Formula & Symmetry & Functional & Remark & Result \\
\hline
TaNb$_{4}$C$_{4}$ & No. 87 & DFT (r2SCAN) & - & energy above hull 42 meV/atom; cohesive energy 7.79 eV/atom; states at Fermi level 0.34 per eV per atom; unenhanced Sommerfeld coefficient 7.20 mJ/(mol K²); density 9.02 g/cm³; formation energy with spin-orbit coupling -0.661 eV/atom \\
PdPt$_{7}$ & No. 225 & DFT (r2SCAN) & - & energy above hull 0.0 meV/atom; cohesive energy 5.50 eV/atom; unenhanced Sommerfeld coefficient 35.68 mJ/(mol K²); density 20.08 g/cm³; formation energy with spin-orbit coupling -0.024 eV/atom \\
Y$_{3}$MgIn$_{4}$Te$_{8}$ & No. 166 & r²SCAN+rVV10 & - & energy above hull 53 meV/atom; cohesive energy 3.84 eV/atom; states at Fermi level 0.21 per eV per atom; unenhanced Sommerfeld coefficient 8.0 mJ/(mol K²); density 5.77 g/cm³; formation energy with spin-orbit coupling -0.995 eV/atom \\
CdBeO$_{2}$ & No. 29 & PET-MAD, harmonic, on a structure that the potential relaxed and DFT didn't & - & ratio of the lowest phonon gap's upper edge to its lower (1 if there is no gap) by a learned potential 1; zero-point energy by a learned potential 78.0 meV per atom; vibrational entropy at 298 K by a learned potential 69.6 J/(mol K) \\
HfFe$_{6}$Sn$_{6}$ & No. 191 & DFT (r2SCAN) & - & energy above hull 65 meV/atom; cohesive energy 4.14 eV/atom; states at Fermi level 0.25 per eV per atom; unenhanced Sommerfeld coefficient 7.5 mJ/(mol K²); density 9.19 g/cm³; formation energy with spin-orbit coupling 0.005 eV/atom \\
MnVO(PO4) & P-1 & r²SCAN+U & - & isochoric heat capacity (50 K) 15.2 J/(mol K); isochoric heat capacity (100 K) 50.4 J/(mol K); isochoric heat capacity (200 K) 104.0 J/(mol K); isochoric heat capacity (298 K) 136.0 J/(mol K); isochoric heat capacity (600 K) 176.0 J/(mol K); isochoric heat capacity (1000 K) 190.4 J/(mol K) \\
Ba$_{2}$ZnSi$_{2}$ & No. 12 & DFT (r2SCAN) & - & energy above hull 71 meV/atom; cohesive energy 3.40 eV/atom; states at Fermi level 0.53 per eV per atom; unenhanced Sommerfeld coefficient 6.20 mJ/(mol K²); density 4.62 g/cm³ \\
La$_{8}$CuMn$_{7}$O$_{24}$ & No. 221 & r²SCAN+U & - & energy above hull 41 meV/atom; states at Fermi level 0.08 per eV per atom; unenhanced Sommerfeld coefficient 7.6 mJ/(mol K²); density 6.83 g/cm³ \\
a-Ge–As–S (9 at.% Ge, 19 at.% As and 72 at.% S) & - & r²SCAN+rVV10 & a learned potential made the glass & vibrational entropy at 300 K 3.93 k_B per atom; zero-point energy 40.6 meV/atom \\
BaCuGa & P213 & DFT (r2SCAN) & - & energy above hull 0.0 meV/atom; cohesive energy 3.26 eV/atom; states at Fermi level 0.24 per eV per atom; unenhanced Sommerfeld coefficient 1.68 mJ/(mol K²); density 5.84 g/cm³ \\
VMnB$_{2}$ & No. 38 & DFT (r2SCAN) & - & energy above hull 49 meV/atom; cohesive energy 5.71 eV/atom; states at Fermi level 0.31 per eV per atom; unenhanced Sommerfeld coefficient 2.96 mJ/(mol K²); density 6.02 g/cm³ \\
CuCdCl$_{4}$·4H$_{2}$O & No. 2 & r²SCAN+rVV10 & - & isochoric heat capacity (50 K) 74 J/(mol K); isochoric heat capacity (100 K) 155 J/(mol K); isochoric heat capacity (200 K) 234 J/(mol K); isochoric heat capacity (298 K) 275 J/(mol K); isochoric heat capacity (600 K) 335 J/(mol K); isochoric heat capacity (1000 K) 373 J/(mol K) \\
BaSrMgS$_{3}$ & No. 62 & r²SCAN+rVV10 & - & isochoric heat capacity (50 K) 42.0 J/(mol K); isochoric heat capacity (100 K) 89.4 J/(mol K); isochoric heat capacity (200 K) 126.6 J/(mol K); isochoric heat capacity (298 K) 138.0 J/(mol K); isochoric heat capacity (600 K) 146.4 J/(mol K); isochoric heat capacity (1000 K) 148.8 J/(mol K) \\
amorphous Zr68Si32 & - & DFT (r2SCAN) & a learned potential made the glass & states at Fermi level 0.76 per eV per atom; bare Sommerfeld coefficient 2.2 ×10⁻⁴ k_B/K per atom \\
CePdZn & No. 62 & DFT (r2SCAN) & - & energy above hull 0.0 meV/atom; cohesive energy 3.86 eV/atom; states at Fermi level 1.07 per eV per atom; unenhanced Sommerfeld coefficient 7.59 mJ/(mol K²); density 8.32 g/cm³ \\
Rb$_{2}$YOsO$_{6}$ & No. 225 & DFT (r2SCAN) & - & energy above hull 20 meV/atom; cohesive energy 5.17 eV/atom; states at Fermi level 0.37 per eV per atom; unenhanced Sommerfeld coefficient 8.6 mJ/(mol K²); density 6.31 g/cm³; formation energy with spin-orbit coupling -2.100 eV/atom \\
Ti$_{3}$Te$_{2}$ & No. 139 & r²SCAN+DMFT at 600 K with a fixed double counting & - & magnetic ions' share of the states at the poorer edge of the gap by DMFT, taken as 0 if there is no gap or a wide band sets it 0.00 %; electronic heat capacity coefficient by DMFT 9.0 mJ/(mol K²) \\
Ni$_{2}$CuAl & No. 123 & DFT (r2SCAN) & - & energy above hull 0.0 meV/atom; cohesive energy 4.59 eV/atom; states at Fermi level 0.23 per eV per atom; unenhanced Sommerfeld coefficient 2.20 mJ/(mol K²); density 7.71 g/cm³ \\
ErCoGe & No. 186 & PBEsol+DMFT at 600 K with a fixed double counting & 4f levels left out & magnetic ions' share of the states at the poorer edge of the gap by DMFT, taken as 0 if there is no gap or a wide band sets it 0.00 %; electronic heat capacity coefficient by DMFT 12.3 mJ/(mol K²) \\
Ti5MoGa3 & P63/mcm & DFT (r2SCAN) & - & energy above hull 52 meV/atom; cohesive energy 4.61 eV/atom; states at Fermi level 0.63 per eV per atom; unenhanced Sommerfeld coefficient 13.32 mJ/(mol K²); density 6.38 g/cm³ \\
Co8Al3C & P422 & PBEsol+DMFT & - & electronic heat capacity coefficient γ 125.9 mJ/(mol K²) \\
a-Si-Y-B-O-N (cation ratio Si:Y:B = 55:40:5, N/(N+O) = 0.43) & - & r²SCAN+rVV10 & a learned potential made the glass & vibrational entropy at 300 K 1.88 k_B per atom; zero-point energy 90.8 meV/atom \\
Ti$_{2}$TaRh & No. 123 & PBEsol+DMFT & - & electronic heat capacity coefficient γ 11.124 mJ/(mol K²) \\
InCr2S4 & Fd-3m & DFT (r2SCAN) & - & energy above hull 22 meV/atom; cohesive energy 3.95 eV/atom; states at Fermi level 0.31 per eV per atom; unenhanced Sommerfeld coefficient 5.11 mJ/(mol K²); density 4.12 g/cm³ \\